baddeleyite-type HfO2, calcium-niobium pair (Ca_Hf–Nb_Hf)
functional: HSE06
remark: the host may rearrange around Ca_Hf–Nb_Hf(+1); the host may rearrange around Ca_Hf(0)
binding energy of the complex (positive means attraction) for (Ca_Hf-Nb_Hf)^{+} formed from Ca_Hf^{0} + Nb_Hf^{+}: 0.14 eV